ZnBeS2 (space group Cm) was studied in r²SCAN, where its electron effective mass equals 0.42 mₑ.
Within r2SCAN with HSE06 band edges, a N substitutional on As (N_As) in AuGeAs (space group No. 5) (in the growth that favours it most) is found to have an energy of formation for net charge 0 with the electron chemical potential at the VBM of 2.93 eV.
Within r2SCAN + spin-orbit coupling, p-type transport in TaCuO3 (space group No. 148) (remark: The undoped crystal's own electrons and holes change the coefficient by 10 μV/K or more up to 10¹⁸ per cm³ at 900 K, and the second set's often at heavier doping and lower temperature too. Those values hang on the gap, and on giving electrons and holes the same relaxation time. r2SCAN usually makes a gap too narrow. HSE06 gives these bands a gap of 2.93 eV; The holes are so heavy that they may hop rather than move in bands, which the calculation assumes) is found to have a (PF/τ)_max (300 K) of 14 ×10¹⁰ W/(m K² s), a (PF/τ)_max (600 K) of 13 ×10¹⁰ W/(m K² s) and a (PF/τ)_max (900 K) of 12 ×10¹⁰ W/(m K² s).
Ni2Pt3Co2 (space group No. 107) was studied in LDA, where its density of states within about 0.2 eV of the Fermi energy equals 1.197 states/eV per atom, its near-E_F spin polarization equals -54.87 % and its largest atomic spin magnetic moment equals 1.811 μB.
Sr2BN2Br (space group No. 166) was studied in r²SCAN, where its bulk modulus B_0 equals 49 GPa.
Within r2SCAN and r2SCAN+rVV10, As2Se3 (arsenic triselenide) (space group No. 164) is found to have a wavenumber of the highest-lying longitudinal polar phonon of 240 cm⁻¹.
Within r²SCAN, ordered Mg0.5Zn0.5S (space group No. 33) is found to have a static ε_r of 7.4.
Within r2SCAN+rVV10, B2 cesium bromide is found to have a one-dimensional r.m.s. amplitude of vibration of cesium atoms at 298 K of 0.156 angstrom and a one-dimensional r.m.s. amplitude of vibration of bromine atoms at 298 K of 0.150 angstrom.
Within r2SCAN+rVV10, Ca2GaBiP (space group P21/m) is found to have an intensity reflection coefficient at 450 nm of 35 %, an intensity reflection coefficient at 550 nm of 36 %, an intensity reflection coefficient at 633 nm of 37 % and an intensity reflection coefficient at 650 nm of 38 %.
Within PBEsol, Cs2GeClBr5 (space group No. 107) (remark: doubtful) is found to have a static ε_r of 6.8.
CBr3F3Ge (space group C2/m) was studied in r2SCAN+rVV10, where its calculated minimum direct band gap equals 3.790 eV.
Within r²SCAN, Zn3Hf (space group No. 221) is found to have a bulk modulus B_0 of 113 GPa.